Simulation summary

DFT-r2SCAN gives Pd5Sc2Ge (Pbam) an energy above the ground-state hull of 57 meV atom⁻¹, a cohesive energy of the solid of 4.87 eV/atom, an electronic DOS g(E_F) of 0.58 per eV per atom, a bare Sommerfeld coefficient of 10.88 mJ/(mol K²) and a D_calc of 9.08 g/cm^3. DFT-r2SCAN gives CuSr2O2Cl (R-3m) a S_vib(50 K) of 21.6 J/(mol K), a S_vib(100 K) of 64.8 J/(mol K), a S_vib(200 K) of 133.8 J/(mol K), a S_vib(298 K) of 183.6 J/(mol K), a S_vib(600 K) of 280.8 J/(mol K) and a S_vib(1000 K) of 355.2 J/(mol K). DFT-r2SCAN predicts that PuMn2Ba2N6 (R-3m) has an energy above the ground-state hull of 67 meV atom⁻¹, a cohesive energy of the solid of 4.72 eV/atom, an electronic DOS g(E_F) of 0.12 per eV per atom, a bare Sommerfeld coefficient of 3.1 mJ/(mol K²), a D_calc of 6.71 g/cm^3 and a DFT+SOC formation energy of -0.874 eV/atom. PBEsol+DMFT gives Ga4Ti2Lu (I4/mmm) (+2.4% uniaxial strain parallel to [001]) an electronic specific-heat coefficient γ of 17.549 mJ/(mol K²). DFT-r2SCAN gives Rh4Cu3CaO12 (Im-3) an energy above the ground-state hull of 9 meV atom⁻¹, a cohesive energy of the solid of 4.61 eV/atom, an electronic DOS g(E_F) of 0.49 per eV per atom, a bare Sommerfeld coefficient of 23.0 mJ/(mol K²) and a D_calc of 6.87 g/cm^3. DFT-r2SCAN predicts that Pd6FeSb (P4/mmm) has an energy above the ground-state hull of 29 meV atom⁻¹, a cohesive energy of the solid of 4.24 eV/atom, an electronic DOS g(E_F) of 0.38 per eV per atom, a bare Sommerfeld coefficient of 7.20 mJ/(mol K²), a D_calc of 11.07 g/cm^3 and a DFT+SOC formation energy of -0.260 eV/atom. DFT-r2SCAN gives Zn3AuRh2 (Cmmm) an energy above the ground-state hull of 0.0 meV atom⁻¹, a cohesive energy of the solid of 3.56 eV/atom, an electronic DOS g(E_F) of 0.17 per eV per atom, a bare Sommerfeld coefficient of 2.40 mJ/(mol K²), a D_calc of 11.89 g/cm^3 and a DFT+SOC formation energy of -0.440 eV/atom. DFT-r2SCAN gives Li2AuVO2 (P-3m1) an energy above the ground-state hull of 60 meV atom⁻¹, a cohesive energy of the solid of 4.66 eV/atom, an electronic DOS g(E_F) of 0.34 per eV per atom, a bare Sommerfeld coefficient of 4.80 mJ/(mol K²), a D_calc of 7.37 g/cm^3 and a DFT+SOC formation energy of -1.842 eV/atom. DFT-r2SCAN gives ScKHBP2O9 (P-1) a S_vib(50 K) of 15 J/(mol K), a S_vib(100 K) of 57 J/(mol K), a S_vib(200 K) of 147 J/(mol K), a S_vib(298 K) of 225 J/(mol K), a S_vib(600 K) of 414 J/(mol K) and a S_vib(1000 K) of 582 J/(mol K). DFT-r2SCAN gives Co4LaGe6 (I-42m) an energy above the ground-state hull of 56 meV atom⁻¹, a cohesive energy of the solid of 4.45 eV/atom, an electronic DOS g(E_F) of 0.44 per eV per atom, a bare Sommerfeld coefficient of 11.4 mJ/(mol K²) and a D_calc of 7.86 g/cm^3. DFT-r2SCAN predicts that Bi5Au6 (Cmmm) has an energy above the ground-state hull of 52 meV atom⁻¹, a cohesive energy of the solid of 2.86 eV/atom, an electronic DOS g(E_F) of 0.40 per eV per atom, a bare Sommerfeld coefficient of 10.3 mJ/(mol K²), a D_calc of 13.93 g/cm^3 and a DFT+SOC formation energy of 0.093 eV/atom. DFT-r2SCAN gives AgCa3Ge3 (Cmcm) an energy above the ground-state hull of 41 meV atom⁻¹, a cohesive energy of the solid of 3.58 eV/atom, an electronic DOS g(E_F) of 0.15 per eV per atom, a bare Sommerfeld coefficient of 2.52 mJ/(mol K²) and a D_calc of 4.49 g/cm^3. r2SCAN+rVV10 gives BaSn2Sb2 (R-3m) an energy above the ground-state hull of 2 meV atom⁻¹, a cohesive energy of the solid of 3.49 eV/atom, an electronic DOS g(E_F) of 0.008 per eV per atom, a bare Sommerfeld coefficient of 0.095 mJ/(mol K²), a D_calc of 6.05 g/cm^3 and a DFT+SOC formation energy of -0.541 eV/atom. DFT-r2SCAN gives PdSn3 with Fe on 4 of 8 Pd sites a volume change on formation from the elements of -7.10 %, an energy of formation ΔE_f of -0.1111 eV/atom and an energy relative to competing phases of 0.0461 eV/atom. DFT-r2SCAN predicts that Hf4AgIn3 (I4/mmm) has an energy above the ground-state hull of 44 meV atom⁻¹, a cohesive energy of the solid of 4.62 eV/atom, an electronic DOS g(E_F) of 0.67 per eV per atom, a bare Sommerfeld coefficient of 12.64 mJ/(mol K²), a D_calc of 11.64 g/cm^3 and a DFT+SOC formation energy of -0.178 eV/atom. DFT-r2SCAN gives CoZr3Si2 (Pnma) an energy above the ground-state hull of 49 meV atom⁻¹, a cohesive energy of the solid of 5.96 eV/atom, an electronic DOS g(E_F) of 0.54 per eV per atom, a bare Sommerfeld coefficient of 7.68 mJ/(mol K²) and a D_calc of 6.06 g/cm^3. r2SCAN+U predicts that MnOF2 (P21/c) has a S_vib(50 K) of 9.2 J/(mol K), a S_vib(100 K) of 31.2 J/(mol K), a S_vib(200 K) of 73.2 J/(mol K), a S_vib(298 K) of 104.8 J/(mol K), a S_vib(600 K) of 168.0 J/(mol K) and a S_vib(1000 K) of 217.2 J/(mol K). DFT-r2SCAN predicts that GaNb2Ti2C3 (P63/mmc) has an energy above the ground-state hull of 35 meV atom⁻¹, a cohesive energy of the solid of 6.77 eV/atom, an electronic DOS g(E_F) of 0.58 per eV per atom, a bare Sommerfeld coefficient of 10.88 mJ/(mol K²) and a D_calc of 6.47 g/cm^3. DFT-r2SCAN gives Al3Ga3Ti2 (Pmmm) an energy above the ground-state hull of 57 meV atom⁻¹, a cohesive energy of the solid of 3.96 eV/atom, an electronic DOS g(E_F) of 0.54 per eV per atom, a bare Sommerfeld coefficient of 10.16 mJ/(mol K²) and a D_calc of 5.24 g/cm^3. PBEsol+DMFT gives Cu4S3O (I-42m) (pressure: 5 GPa) an electronic specific-heat coefficient γ of 6.840 mJ/(mol K²). r2SCAN+rVV10 predicts that amorphous Al26Zr6Ti3.8Hf1.9O62.3 (remark: a learned potential made the glass) has a vibrational entropy at 300 K of 1.77 k_B per atom and a zero-point energy (ZPE) of 84.2 meV atom⁻¹. DFT-r2SCAN predicts that Ti4CuAu (P4/mmm) has an energy above the ground-state hull of 64 meV atom⁻¹, a cohesive energy of the solid of 4.58 eV/atom, an electronic DOS g(E_F) of 0.46 per eV per atom, a bare Sommerfeld coefficient of 6.60 mJ/(mol K²), a D_calc of 7.78 g/cm^3 and a DFT+SOC formation energy of -0.253 eV/atom. DFT-r2SCAN gives Ba2SrCa (Cmmm) an energy above the ground-state hull of 25 meV atom⁻¹, a cohesive energy of the solid of 1.98 eV/atom, an electronic DOS g(E_F) of 0.86 per eV per atom, a bare Sommerfeld coefficient of 8.08 mJ/(mol K²) and a D_calc of 2.92 g/cm^3. PBEsol+DMFT predicts that Pt4Co2PdNi (Amm2) has an electronic specific-heat coefficient γ of 134.40 mJ/(mol K²). DFT-r2SCAN gives ZrHfCa2N4 (P2/m) a S_vib(50 K) of 7.2 J/(mol K), a S_vib(100 K) of 32.8 J/(mol K), a S_vib(200 K) of 96.8 J/(mol K), a S_vib(298 K) of 153.6 J/(mol K), a S_vib(600 K) of 276.0 J/(mol K) and a S_vib(1000 K) of 374.4 J/(mol K). DFT-r2SCAN predicts that Ag5CuLa6 (Cmmm) has an energy above the ground-state hull of 21 meV atom⁻¹, a cohesive energy of the solid of 3.72 eV/atom, an electronic DOS g(E_F) of 0.79 per eV per atom, a bare Sommerfeld coefficient of 22.3 mJ/(mol K²) and a D_calc of 7.31 g/cm^3. r2SCAN+rVV10, quasi-harmonic to first order, at constant pressure, with the electrons' part, if any predicts that SiB6CP6 (R3m) has a constant-pressure heat capacity C_p at 300 K computed with the r2SCAN functional of 203 J/(mol K). DFT-PBEsol predicts that InNi2 (Fd-3m) has a minimum optical phonon frequency ω_min at the Γ point (imaginary modes negative) of 76.47 cm^-1, a mean linear thermal expansivity at 300 K of 15.10 10⁻⁶/K, a Grüneisen parameter at 300 K of 2.362, a molar heat capacity at constant pressure and 300 K of 75.66 J/(mol K) and a S at 298.15 K of 110.55 J/(mol K). r2SCAN+rVV10 predicts that ZnCs3Cl5 (I4/mcm) has a S_vib(50 K) of 90.0 J/(mol K), a S_vib(100 K) of 195.3 J/(mol K), a S_vib(200 K) of 330.3 J/(mol K), a S_vib(298 K) of 414.9 J/(mol K), a S_vib(600 K) of 568.8 J/(mol K) and a S_vib(1000 K) of 683.1 J/(mol K). DFT-r2SCAN gives La2Rh2Ir3B4 (Fmmm) an energy above the ground-state hull of 0.0 meV atom⁻¹, a cohesive energy of the solid of 6.71 eV/atom, an electronic DOS g(E_F) of 0.33 per eV per atom, a bare Sommerfeld coefficient of 8.5 mJ/(mol K²), a D_calc of 11.58 g/cm^3 and a DFT+SOC formation energy of -0.808 eV/atom. DFT-r2SCAN gives CaY2Pt3 (P4/mmm) an energy above the ground-state hull of 39 meV atom⁻¹, a cohesive energy of the solid of 5.75 eV/atom, an electronic DOS g(E_F) of 0.46 per eV per atom, a bare Sommerfeld coefficient of 6.54 mJ/(mol K²), a D_calc of 10.5 g/cm^3 and a DFT+SOC formation energy of -1.143 eV/atom. DFT-r2SCAN gives Pd12Fe3Mg (P4/mmm) an energy above the ground-state hull of 4 meV atom⁻¹, a cohesive energy of the solid of 4.29 eV/atom, an electronic DOS g(E_F) of 0.61 per eV per atom, a bare Sommerfeld coefficient of 22.9 mJ/(mol K²) and a D_calc of 10.46 g/cm^3.